Formula & Space group & Method & Result \\
\hline
Ca2Pt2Au & Immm, orthorhombic & DFT-r2SCAN & principal EFG component V_zz at the Ca site -2.41 ×10²¹ V/m²; EFG asymmetry parameter η at the Ca site 0.69; modulus of the calcium nuclear quadrupole coupling e²Qq/h 2.37 MHz; highest zero-field quadrupole resonance frequency of the Ca nuclei 0.483 MHz \\
K3PbPu3Se8 & R-3m, rhombohedral & r²SCAN+rVV10 & principal EFG component V_zz at the K site 1.06 ×10²¹ V/m²; EFG asymmetry parameter η at the K site 0.87; modulus of the potassium nuclear quadrupole coupling e²Qq/h 1.54 MHz; highest zero-field quadrupole resonance frequency of the K nuclei 0.862 MHz; principal EFG component V_zz at the Pb site -2.26 ×10²¹ V/m²; EFG asymmetry parameter η at the Pb site 0.24 \\
RbBa2PuO6 & P21/c & r²SCAN+U & principal EFG component V_zz at the Rb site -4.70 ×10²¹ V/m²; EFG asymmetry parameter η at the Rb site 0.33; modulus of the rubidium nuclear quadrupole coupling e²Qq/h 15.2 MHz; highest zero-field quadrupole resonance frequency of the Rb nuclei 7.71 MHz; principal EFG component V_zz at the Ba site 10.2 ×10²¹ V/m²; EFG asymmetry parameter η at the Ba site 0.87 \\
C23H14Br2O & P-1, triclinic & r²SCAN+rVV10 & principal EFG component V_zz at the O site -17.8 ×10²¹ V/m²; EFG asymmetry parameter η at the O site 0.27; modulus of the oxygen nuclear quadrupole coupling e²Qq/h 11.0 MHz; highest zero-field quadrupole resonance frequency of the O nuclei 3.26 MHz \\
EuSi2 & P6/mmm & DFT-r2SCAN & principal EFG component V_zz at the Eu site 2.99 ×10²¹ V/m²; EFG asymmetry parameter η at the Eu site 0.16; modulus of the europium nuclear quadrupole coupling e²Qq/h 65.3 MHz; highest zero-field quadrupole resonance frequency of the Eu nuclei 19.5 MHz; principal EFG component V_zz at the Si site -2.43 ×10²¹ V/m²; EFG asymmetry parameter η at the Si site 0.05 \\
RhPt6Au & P4/mmm, tetragonal & DFT-r2SCAN & principal EFG component V_zz at the Rh site -1.83 ×10²¹ V/m²; EFG asymmetry parameter η at the Rh site 0.00 \\
AgCuO2 & P2/m, monoclinic & r²SCAN+U & principal EFG component V_zz at the Ag site 9.24 ×10²¹ V/m²; EFG asymmetry parameter η at the Ag site 0.50; principal EFG component V_zz at the Cu site -3.13 ×10²¹ V/m²; EFG asymmetry parameter η at the Cu site 0.72; modulus of the copper nuclear quadrupole coupling e²Qq/h 16.6 MHz; highest zero-field quadrupole resonance frequency of the Cu nuclei 9.01 MHz \\
CaCoPtGe2 & I-4m2 & DFT-r2SCAN & principal EFG component V_zz at the Ge site 5.81 ×10²¹ V/m²; modulus of the germanium nuclear quadrupole coupling e²Qq/h 27.6 MHz; highest zero-field quadrupole resonance frequency of the Ge nuclei 4.59 MHz \\
ordered Sr0.5Ca0.5VO3 & Pmc21, orthorhombic & r²SCAN+U & principal EFG component V_zz at the Sr site -3.80 ×10²¹ V/m²; EFG asymmetry parameter η at the Sr site 0.31; modulus of the strontium nuclear quadrupole coupling e²Qq/h 28.0 MHz; highest zero-field quadrupole resonance frequency of the Sr nuclei 4.64 MHz; principal EFG component V_zz at the Ca site -1.60 ×10²¹ V/m²; EFG asymmetry parameter η at the Ca site 0.41 \\
Cs3SbBr7 & P4/mbm, tetragonal & r²SCAN+rVV10 & principal EFG component V_zz at the Sb site -3.32 ×10²¹ V/m²; EFG asymmetry parameter η at the Sb site 0.11; modulus of the antimony nuclear quadrupole coupling e²Qq/h 43.6 MHz; highest zero-field quadrupole resonance frequency of the Sb nuclei 13.0 MHz \\
C5H13ClN2O & P21, monoclinic & r²SCAN+rVV10 & principal EFG component V_zz at the O site -14.0 ×10²¹ V/m²; EFG asymmetry parameter η at the O site 0.36; modulus of the oxygen nuclear quadrupole coupling e²Qq/h 8.69 MHz; highest zero-field quadrupole resonance frequency of the O nuclei 2.54 MHz; principal EFG component V_zz at the Cl site -2.65 ×10²¹ V/m²; EFG asymmetry parameter η at the Cl site 0.74 \\
NbMoFe4 & F-43m, cubic & DFT-r2SCAN & principal EFG component V_zz at the Nb site 0.00 ×10²¹ V/m²; principal EFG component V_zz at the Mo site 0.00 ×10²¹ V/m²; principal EFG component V_zz at the Fe site -3.77 ×10²¹ V/m²; EFG asymmetry parameter η at the Fe site 0.00 \\
CoRhAl2 & P4/mmm, tetragonal & DFT-r2SCAN & principal EFG component V_zz at the Co site -0.50 ×10²¹ V/m²; EFG asymmetry parameter η at the Co site 0.00; modulus of the cobalt nuclear quadrupole coupling e²Qq/h 5.12 MHz; highest zero-field quadrupole resonance frequency of the Co nuclei 1.10 MHz; principal EFG component V_zz at the Rh site 0.82 ×10²¹ V/m²; EFG asymmetry parameter η at the Rh site 0.00 \\
AcAlF6 & R-3m, rhombohedral & DFT-r2SCAN & principal EFG component V_zz at the F site -6.29 ×10²¹ V/m²; EFG asymmetry parameter η at the F site 0.93 \\
Y4Ga2N & I4/mmm, tetragonal & DFT-r2SCAN & principal EFG component V_zz at the Ga site 0.16 ×10²¹ V/m²; EFG asymmetry parameter η at the Ga site 0.00; modulus of the gallium nuclear quadrupole coupling e²Qq/h 0.679 MHz; highest zero-field quadrupole resonance frequency of the Ga nuclei 0.339 MHz; principal EFG component V_zz at the N site 3.75 ×10²¹ V/m²; EFG asymmetry parameter η at the N site 0.00 \\
YAg3Pd4O12 & Im-3, cubic & DFT-r2SCAN & principal EFG component V_zz at the Ag site -5.56 ×10²¹ V/m²; EFG asymmetry parameter η at the Ag site 0.23; principal EFG component V_zz at the Y site 0.00 ×10²¹ V/m²; principal EFG component V_zz at the O site -13.9 ×10²¹ V/m²; EFG asymmetry parameter η at the O site 0.47; modulus of the oxygen nuclear quadrupole coupling e²Qq/h 8.58 MHz \\
MgNi4Sn6 & I-42m, tetragonal & DFT-r2SCAN & principal EFG component V_zz at the Mg site -0.01 ×10²¹ V/m²; principal EFG component V_zz at the Ni site -1.62 ×10²¹ V/m²; EFG asymmetry parameter η at the Ni site 0.79; modulus of the nickel nuclear quadrupole coupling e²Qq/h 6.33 MHz; highest zero-field quadrupole resonance frequency of the Ni nuclei 3.48 MHz \\
Pd8Cu2Sn & C2/m, monoclinic & DFT-r2SCAN & principal EFG component V_zz at the Cu site -0.77 ×10²¹ V/m²; EFG asymmetry parameter η at the Cu site 0.28; modulus of the copper nuclear quadrupole coupling e²Qq/h 4.07 MHz; highest zero-field quadrupole resonance frequency of the Cu nuclei 2.06 MHz; principal EFG component V_zz at the Sn site 4.06 ×10²¹ V/m²; EFG asymmetry parameter η at the Sn site 0.72 \\
Na3Ba2US6 & C2/m, monoclinic & r²SCAN+rVV10 & principal EFG component V_zz at the Ba site 6.97 ×10²¹ V/m²; EFG asymmetry parameter η at the Ba site 0.44; modulus of the barium nuclear quadrupole coupling e²Qq/h 39.8 MHz; highest zero-field quadrupole resonance frequency of the Ba nuclei 20.5 MHz \\
Ba3YIr2O9 & P-3m1, trigonal & DFT-r2SCAN & principal EFG component V_zz at the Y site -1.22 ×10²¹ V/m²; EFG asymmetry parameter η at the Y site 0.00 \\
LaYCu & I4mm, tetragonal & DFT-r2SCAN & principal EFG component V_zz at the Cu site -0.21 ×10²¹ V/m²; EFG asymmetry parameter η at the Cu site 0.00; modulus of the copper nuclear quadrupole coupling e²Qq/h 1.12 MHz; highest zero-field quadrupole resonance frequency of the Cu nuclei 0.558 MHz \\
Cs(C2HO4)(C2H2O4)·2H2O & P-1 & r²SCAN+rVV10 & principal EFG component V_zz at the Cs site -6.05 ×10²¹ V/m²; EFG asymmetry parameter η at the Cs site 0.42; modulus of the cesium nuclear quadrupole coupling e²Qq/h 0.501 MHz; highest zero-field quadrupole resonance frequency of the Cs nuclei 0.105 MHz \\
CaYAuTe2Se & Cmcm & r²SCAN+rVV10 & principal EFG component V_zz at the Te site 27.0 ×10²¹ V/m²; EFG asymmetry parameter η at the Te site 0.01; principal EFG component V_zz at the Se site -13.9 ×10²¹ V/m²; EFG asymmetry parameter η at the Se site 0.53 \\
Tl2CuCoF6 & I4/mmm & r²SCAN+U & principal EFG component V_zz at the Co site 8.66 ×10²¹ V/m²; EFG asymmetry parameter η at the Co site 0.46; modulus of the cobalt nuclear quadrupole coupling e²Qq/h 87.9 MHz; highest zero-field quadrupole resonance frequency of the Co nuclei 18.4 MHz \\
YMg4Cu & Cmmm, orthorhombic & DFT-r2SCAN & principal EFG component V_zz at the Cu site 1.73 ×10²¹ V/m²; EFG asymmetry parameter η at the Cu site 0.56; modulus of the copper nuclear quadrupole coupling e²Qq/h 9.19 MHz; highest zero-field quadrupole resonance frequency of the Cu nuclei 4.83 MHz \\
Zr2AsTe2 & R-3m, rhombohedral & r²SCAN+rVV10 & principal EFG component V_zz at the Zr site -2.51 ×10²¹ V/m²; EFG asymmetry parameter η at the Zr site 0.00; modulus of the zirconium nuclear quadrupole coupling e²Qq/h 10.7 MHz; highest zero-field quadrupole resonance frequency of the Zr nuclei 3.21 MHz; principal EFG component V_zz at the As site -1.42 ×10²¹ V/m²; EFG asymmetry parameter η at the As site 0.00 \\
La2TaIr4Si3 & P-4m2, tetragonal & DFT-r2SCAN & principal EFG component V_zz at the La site 7.61 ×10²¹ V/m²; EFG asymmetry parameter η at the La site 0.31; modulus of the lanthanum nuclear quadrupole coupling e²Qq/h 37.9 MHz; highest zero-field quadrupole resonance frequency of the La nuclei 8.05 MHz; principal EFG component V_zz at the Ta site 12.4 ×10²¹ V/m²; EFG asymmetry parameter η at the Ta site 0.00 \\
ReCl3 & R-3m, rhombohedral & r²SCAN+rVV10 & principal EFG component V_zz at the Re site -14.3 ×10²¹ V/m²; EFG asymmetry parameter η at the Re site 0.52; modulus of the rhenium nuclear quadrupole coupling e²Qq/h 672 MHz; highest zero-field quadrupole resonance frequency of the Re nuclei 193 MHz \\
CaCu3Al2 & P6/mmm, hexagonal & DFT-r2SCAN & principal EFG component V_zz at the Ca site 0.88 ×10²¹ V/m²; EFG asymmetry parameter η at the Ca site 0.00; modulus of the calcium nuclear quadrupole coupling e²Qq/h 0.873 MHz; highest zero-field quadrupole resonance frequency of the Ca nuclei 0.187 MHz; principal EFG component V_zz at the Cu site -1.06 ×10²¹ V/m²; EFG asymmetry parameter η at the Cu site 0.68 \\
K2PdS8O26 & P-1, triclinic & DFT-r2SCAN & principal EFG component V_zz at the K site 1.02 ×10²¹ V/m²; EFG asymmetry parameter η at the K site 0.51; modulus of the potassium nuclear quadrupole coupling e²Qq/h 1.49 MHz; highest zero-field quadrupole resonance frequency of the K nuclei 0.774 MHz \\
Rb3YSb2O6 & P-3m1 & DFT-r2SCAN & principal EFG component V_zz at the Y site -0.82 ×10²¹ V/m²; EFG asymmetry parameter η at the Y site 0.00; principal EFG component V_zz at the Sb site -30.3 ×10²¹ V/m²; EFG asymmetry parameter η at the Sb site 0.00; modulus of the antimony nuclear quadrupole coupling e²Qq/h 398 MHz; highest zero-field quadrupole resonance frequency of the Sb nuclei 119 MHz \\
Sc4CPSe2 & P2/m, monoclinic & DFT-r2SCAN & principal EFG component V_zz at the C site -0.19 ×10²¹ V/m²; EFG asymmetry parameter η at the C site 0.13; principal EFG component V_zz at the P site 0.41 ×10²¹ V/m²; EFG asymmetry parameter η at the P site 0.66 \\